Y3FeSn (Pm-3m, #221) was studied in PBEsol+DMFT, where its electronic specific heat coefficient Cel/T equals 9.450 mJ/(mol K²).
Within PET-OMAD-S (machine-learned potential), RuPtP (F-43m, #216) is found to have a softest optical mode frequency at q = 0 (negative if unstable) of 214.1 1/cm, a mean coefficient of linear thermal expansion at T = 300 K of 7.947 ×10⁻⁶ K⁻¹, a mean Gruneisen parameter ⟨γ⟩ (300 K) of 2.216, an isobaric heat capacity at 300 K of 68.76 J/(mol K) and an absolute entropy at 298.15 K of 88.05 J/(mol K).
Within DFT (r2SCAN), ZrNb4 (C2/m, #12) is found to have a formation energy relative to the convex hull of 64 meV atom⁻¹, a cohesive energy of 6.22 eV atom⁻¹, a D(EF) of 1.49 per eV per atom, a γ_bare of 17.55 mJ/(mol K²) and a crystal density of 8.13 g/cm^3.
KI2Br6 (C2/c) was studied in r²SCAN+rVV10, where its formation energy relative to the convex hull equals 70 meV atom⁻¹, its cohesive energy equals 1.84 eV atom⁻¹, its D(EF) equals 0.27 per eV per atom, its γ_bare equals 5.76 mJ/(mol K²), its crystal density equals 3.88 g/cm^3 and its SOC-corrected formation energy equals -0.430 eV atom⁻¹.